At the r2SCAN level, Pd6WZn (space group P4/mmm) shows a volume of the unit cell (8 atoms) of 117.5 Å³ and a volume per atom of 14.69 Å³.
At the LDA level, pyrite-type palladium disulfide shows a volume of the unit cell (Z = 4) of 196.0 Å³.
At the r2SCAN+rVV10 level, BF4H3S (space group P-1) shows a volume of the unit cell (Z = 2) of 192.1 Å³.
At the LDA level, CO2 (space group Pbcn) shows a volume of the unit cell (Z = 4) of 151.2 Å³.
According to r2SCAN, brucite-type manganese(II) hydroxide has a volume of the unit cell (Z = 1) of 44.35 Å³.
According to r2SCAN+rVV10, CrGeZr (space group I4/mmm) (remark: doubtful: the cells may be in different spin or electronic states, so their differences needn't come from the stated change) has a volume of the unit cell (Z = 4) of 193.6 Å³.
At the r2SCAN level, NaScP2Se6 (space group R3) shows a volume of the unit cell (hexagonal axes, 30 atoms) of 804.0 Å³.
According to PBEsol, Ni3PtSi8 (space group Pm-3m) has a volume of the unit cell (Z = 1) of 165.9 Å³.
At the HSE06+D3 level, CsIBr2 (cesium dibromoiodide) (space group P6_3/mmc) shows a volume of the unit cell of 308.7 Å³, a number of formula units Z of 2 and a volume per atom of 38.59 Å³.
According to r2SCAN+D4, Pd3P2S8 (palladium thiophosphate) (space group P-3m1) has a volume of the unit cell (Z = 1) of 300.6 Å³.
According to WC, AgAlS2 (silver aluminum sulfide) (space group R3m) has a volume of the unit cell (hexagonal axes, Z = 3) of 216.9 Å³.
According to PET-MAD-S 1.6 (machine-learned potential), Ge3SiZr4 (space group Pm) has a volume of the unit cell of 148.6 Å³, a number of formula units Z of 1 and a volume per atom of 18.58 Å³.
At the r2SCAN+SOC level, Hf4Nb3 (space group I4/mmm) shows a volume of the unit cell (Z = 2) of 284.4 Å³ and a volume per atom of 20.31 Å³.
According to r2SCAN+rVV10, AlP (aluminum phosphide) (space group Pbam) has a volume of the unit cell of 332.2 Å³ and a number of formula units Z of 8.
According to LDA, Al2Ta (space group Cmmm) has a volume of the unit cell (12 atoms) of 186.2 Å³ and a volume per atom of 15.52 Å³.
According to r2SCAN, PtSi2O6 (space group P-3) has a volume of the unit cell of 779.2 Å³ and a number of atoms in the cell of 54.
According to MACE-MPA-0 (machine-learned potential), NiSi3V (space group P2/m) has a volume of the unit cell (Z = 2) of 140.3 Å³.
According to r2SCAN, CoNb2 (space group I4/mcm) has a volume of the unit cell of 184.4 Å³ and a number of atoms in the cell of 12.
At the r2SCAN level, Mn2FeGa (space group Imm2) shows a volume of the unit cell of 104.1 Å³ and a number of formula units Z of 2.
At the r2SCAN level, In2O3 (space group Pbcn) shows a volume of the unit cell of 246.8 Å³ and a number of formula units Z of 4.
According to r2SCAN+U, La3MoO7 (space group P212121) has a volume of the unit cell (Z = 4) of 657.4 Å³.
According to r2SCAN, Br4Cs2I2MgZn (space group I4/mmm) has a volume of the unit cell of 688.0 Å³ and a number of formula units Z of 2.
At the MACE-MPA-0 (machine-learned potential) level, Pb6SeS5 (space group P-62m) shows a volume of the unit cell (12 atoms) of 336.9 Å³ and a volume per atom of 28.07 Å³.
At the MACE-MPA-0 (machine-learned potential) level, hexagonal WO3 (space group P6/mmm) shows a volume of the unit cell of 188.4 Å³, a number of atoms in the cell of 12 and a volume per atom of 15.70 Å³.
According to r2SCAN, Ag4AlGa3S8 (space group C2) has a volume of the unit cell (32 atoms) of 685.0 Å³.
According to PBE, CdFeTe2 (space group P-4m2) has a volume of the unit cell of 125.9 Å³, a number of formula units Z of 1 and a volume per atom of 31.46 Å³.
At the PBEsol level, SrAuBiSe3 (space group P21/m) shows a volume of the unit cell (Z = 2) of 305.5 Å³.
At the r2SCAN+D3(BJ) level, Bi4CaO8Sr (space group Cm) shows a volume of the unit cell of 487.3 Å³ and a number of atoms in the cell of 28.
At the PET-OMat-S (machine-learned potential) level, Al6CuNi3Pt2 (space group Amm2) shows a volume of the unit cell (Z = 2) of 315.2 Å³.
At the revPBE+D3 level, cubic vanadium nitride shows a volume of the unit cell of 66.88 Å³, a number of atoms in the cell of 8 and a volume per atom of 8.360 Å³.
At the PBEsol level, AlInSb2 (space group P-4m2) shows a volume of the unit cell (4 atoms) of 127.3 Å³ and a volume per atom of 31.83 Å³.
According to PBE, As2CoLi2Mn (space group P-4m2) (remark: doubtful) has a volume of the unit cell of 90.28 Å³, a number of formula units Z of 1 and a volume per atom of 15.05 Å³.